Simulation summary

With r2SCAN, we obtain for 237Np Mössbauer spectroscopy of rhombohedral Rb₂NpW₃O₁₂ (space group No. 166) an isomer shift against NpAl2 (Np) of -13 mm/s. Calculations on PdGaSn3 (space group C2/m) with r2SCAN yield a permittivity at 633 nm (ε1) of -18 and a permittivity at 633 nm (ε2) of 34. Calculations on triclinic C₂₈H₂₄Cd₂N₆O₁₂ (space group No. 2) with HSE06 yield a calculated least direct gap of 3.74 eV and a calculated band gap with spin-orbit coupling of 3.72 eV. In the lab, In0.25Ga0.75As (alloy, F-43m) shows a band gap of 1.18 eV (film, strained on GaAs, optical measurement). Calculations on orthorhombic ordered In₀.₂₅Ga₀.₇₅As (space group No. 25) (+1% isotropic strain within the (010) plane) with vdW-DF3-opt2 yield a calculated band gap of 0.0 eV.